DFT results

[r²SCAN] trigermanium tetranitride (Ge3N4) (No. 220) (remark: signs depend on the cell's orientation): electronic part of the linear electro-optic coefficient r41 = -1.01 pm/V
[r²SCAN and r²SCAN+rVV10] AlAsS4 (No. 23) (remark: signs depend on the cell's orientation): electronic part of the linear electro-optic coefficient r41 = -2.86 pm/V, electronic part of the linear electro-optic coefficient r52 = -2.03 pm/V, electronic part of the linear electro-optic coefficient r63 = -2.22 pm/V
[r²SCAN and r²SCAN+rVV10] ordered Mg0.25Cd0.75S (No. 215) (remark: signs depend on the cell's orientation): electronic part of the linear electro-optic coefficient r41 = -1.53 pm/V
[r²SCAN] kesterite copper zinc silicon selenide (remark: signs depend on the cell's orientation): electronic part of the linear electro-optic coefficient r41 = 1.49 pm/V, electronic part of the linear electro-optic coefficient r63 = 1.48 pm/V, electronic part of the linear electro-optic coefficient r51 = 1.33 pm/V, electronic part of the linear electro-optic coefficient r13 = 1.32 pm/V